PET-OMat-S (machine-learned potential) run on diamond (carbon) finished: unit cell volume (8 atoms) = 45.64 Å³
PET-OMAD-S (machine-learned potential) run on hexagonal-diamond germanium in P63/mmc finished: unit cell volume (4 atoms) = 91.08 Å³, volume per atom = 22.77 Å³